## RbCuMgSe2 (Cmme)
r2SCAN+rVV10 results
distance between the nearest copper and selenium atoms: 2.26 angstrom
distance between the nearest magnesium and selenium atoms: 2.59 angstrom
distance between the nearest rubidium and selenium atoms: 3.50 angstrom

## Zr2ZnGa (P4/mmm), on the lattice of Zr2ZnAl
r2SCAN results
mean NN distance: 2.951 angstrom
mean bond length between the Ga site and its 12 nearest neighbours: 2.982 angstrom